C15 CuBe2 by r2SCAN → EFG V_zz (Cu) 0.00 ×10²¹ V/m², EFG V_zz (Be) -0.36 ×10²¹ V/m², (V_xx − V_yy)/V_zz at the Be site 0.00, magnitude of the Be quadrupole coupling constant 0.460 MHz, highest ν_NQR(Be) 0.230 MHz
GaAl3Sb2As2 (space group Amm2, orthorhombic) by LC-ωPBE → isotropic aggregate V_S 3.144 km/s, Debye temperature (elastic) 356.4 K
Pd6GaTe (space group P4/mmm, tetragonal) by r2SCAN → unscreened plasma frequency 3.03 eV, rms band velocity at the Fermi level 3.36 ×10⁵ m/s, electrical resistivity times electron MFP 19.5 ×10⁻¹⁶ Ω m², smallest principal plasma frequency 2.37 eV, largest principal value of ω_p 3.31 eV, electrical resistivity times electron mean free path (ρ·λ) for transport along the best axis 16.3 ×10⁻¹⁶ Ω m²
Na3Sn2ClF6 (space group R-3c, rhombohedral) by r2SCAN → vibrational Helmholtz energy A_vib at 50 K 38 meV atom⁻¹, vibrational Helmholtz energy A_vib at 100 K 34 meV atom⁻¹, vibrational Helmholtz energy A_vib at 200 K 16 meV atom⁻¹, vibrational Helmholtz energy A_vib at 298 K -12 meV atom⁻¹, vibrational Helmholtz energy A_vib at 600 K -139 meV atom⁻¹, vibrational Helmholtz energy A_vib at 1000 K -365 meV atom⁻¹
RbAcHgSe3 (space group P2_1/m, monoclinic) by r2SCAN+rVV10 → Bader volume averaged over Rb sites 28.7 Å³, Bader volume averaged over Hg sites 24.5 Å³, Bader volume averaged over Ac sites 25.9 Å³, Bader volume averaged over Se sites 36.4 Å³
CaCdPH (space group P6_3mc, hexagonal) by r2SCAN → calculated direct gap E_g^dir 1.96 eV
ordered Mo1.5W1.5Si (space group R32, rhombohedral), +1% biaxial strain in the (0001) plane by HSE06 → volume per atom 14.7 A^3/atom
La3YSn4O14 (space group R-3m, rhombohedral) by r2SCAN → B_0 176 GPa
Sc4Mn2Fe2Si3Ge (space group Pm, monoclinic), +1.5% biaxial strain in the (010) plane by PBEsol → volume per atom 14.9 A^3/atom
BaSrMnS3 (space group Pnma, orthorhombic) by r2SCAN → T_MF 197 K, Weiss temperature θ_W -245 K
Cu5ZnGe (space group C2/c, monoclinic) by r2SCAN → Bader volume averaged over Cu sites 12.1 Å³, Bader volume averaged over Zn sites 12.3 Å³, Bader volume averaged over Ge sites 15.5 Å³
TiNb2O7 (space group Cm, monoclinic) by r2SCAN → m_e* 0.95 m0